Ni3MoO4(TeO3)2 (space group P212121) by r²SCAN+U -> formation energy -1.43 eV/atom
RbSi4(SeH)3Se7 (space group P1) by r²SCAN+rVV10 -> formation energy -0.48 eV/atom
KLaThTe4 (space group I212121) by r²SCAN+rVV10 -> formation energy -1.59 eV/atom
In2Ga6As5N3 (space group Pm) by PET-MAD-S 1.6 (machine-learned potential) -> formation energy -0.22 eV/atom
PbBiTe (space group P3m1) by r²SCAN+rVV10 -> formation energy -0.01 eV/atom
Ni5Be3 (space group P4/mmm) by r²SCAN -> formation energy -0.28 eV/atom
CaUF6 (space group Amm2) by r²SCAN+U -> formation energy -4.05 eV/atom
NaH3F4 (space group R32) by r²SCAN -> formation energy -2.01 eV/atom
Lu3As2Te (space group Immm) by r²SCAN+rVV10 -> formation energy -1.62 eV/atom
Pb5Mg2Te2I10 (space group P-3m1) by r²SCAN+rVV10 -> formation energy -0.81 eV/atom
Tl7V2O10 (space group P3) by r²SCAN -> formation energy -1.39 eV/atom
HoHO (space group F-43m) by r²SCAN -> formation energy -2.54 eV/atom
PbSiSe3 (space group R3m) by LDA (remark: doubtful: it includes the strain energy of another functional's geometry) -> formation energy -0.29 eV/atom
PdSe2Br6 (space group C2/m) by HSEsol -> formation energy -0.21 eV/atom
KIrF7 (space group R3) by r²SCAN -> formation energy -1.89 eV/atom
TiMnAs2 (space group P-3m1) by r²SCAN -> formation energy -0.78 eV/atom
double perovskite Ba2ScSbO6 by r²SCAN -> formation energy -2.96 eV/atom
BaMn2H2 (space group C2/m) by r²SCAN -> formation energy 0.10 eV/atom
Li3Bi2PS6 (space group P-3m1) by LDA (remark: doubtful: it includes the strain energy of another functional's geometry) -> formation energy -0.73 eV/atom
AuCN (space group R3m) by r²SCAN -> formation energy 0.40 eV/atom
NdC4SeF (space group P1) by r²SCAN+rVV10 -> formation energy -1.33 eV/atom
Ta2VN3 (space group P-62m) by GGA-PBE -> formation energy -1.11 eV/atom
NaSrPo3 (space group Cmcm) by r²SCAN+rVV10 -> formation energy -0.92 eV/atom
LiCuAl2 (space group Fm-3m) by r²SCAN -> formation energy -0.20 eV/atom